Computed values

compound, space group, case, functional, result
La3CuAl3Ge2, P-62m, -, r2SCAN, ρλ along the worst axis 33.7 ×10⁻¹⁶ Ω m²
Pt3Ir, Pm-3m, in the IrRh3 lattice, r²SCAN+rVV10, mean density of states in a window of roughly ±0.2 eV centred on E_F 1.237 states/eV per atom; polarization-averaged intraband plasma energy 9.095 eV; mean ρ_0 × λ over crystal directions 3.866 10⁻¹⁶ Ω m²